Calculated properties

## CdAlI$_4$ (P-1)
r²SCAN+rVV10 results
shortest Al–I distance: 2.49 Å
shortest Cd–Cd bond length: 2.67 Å